Within hybrid DFT (HSE06), ordered HgSn0.5Si0.5As2 in #82 is found to have a unit cell volume of 418.8 Å³ and a number of atoms in the cell of 16. Li5MoNAs2 in #123 was studied in MACE-MPA-0 (machine-learned potential), where its unit-cell volume (Z = 1) equals 125.2 Å³.